First-principles data

Al₂TeSe₂ [I4₁md, tetragonal], substitutional F on the Te site (F_Te), growth conditions giving the lowest defect formation energy by r2SCAN+rVV10 with HSE06 band edges -> formation energy with Fermi level in mid gap 2.19 eV
LaNi5Ga2 [Immm] by DFT (r2SCAN) -> absorption of a small sphere in water (400 to 700 nm) 18 μm²/μm³, absorption of a small sphere in water (700 to 1350 nm) 3.8 μm²/μm³
chalcopyrite AgAlTe₂ by HSE06, with r2SCAN's spin-orbit correction -> calculated band gap in the photodiode 1.96 eV
SrMgNiH4 [P213] by DFT (r2SCAN) -> mean electron effective mass 1.30 electron masses
CsMgBr₃ [P6₃/mmc, hexagonal], in the CsMgI₃ lattice by hybrid DFT (HSE06) -> mean distance to the nearest neighbour 3.025 Å, mean distance from the Br site to its 2 nearest neighbours 2.733 Å
ErBi [Fm-3m] by hybrid DFT (HSE06) -> undoped Seebeck coefficient (300 K) -5 μV/K, undoped Seebeck coefficient (600 K) -10 μV/K, undoped Seebeck coefficient (900 K) -14 μV/K
amorphous Sb50Se25Te25 by r2SCAN+rVV10 (remark: a learned potential made the glass; this method failed its lab check; its conductivities tend to be low) -> Allen-Feldman thermal conductivity (100 K) 0.150 W/(m K), Allen-Feldman thermal conductivity (150 K) 0.157 W/(m K), Allen-Feldman thermal conductivity (200 K) 0.160 W/(m K), Allen-Feldman thermal conductivity (250 K) 0.161 W/(m K), Allen-Feldman thermal conductivity (400 K) 0.163 W/(m K), Allen-Feldman thermal conductivity (500 K) 0.163 W/(m K)
Rb₂SiTe₃ [P1̄, triclinic] by r2SCAN+rVV10 -> field gradient Vzz (Si) -2.49 ×10²¹ V/m², field gradient's asymmetry (Si) 0.91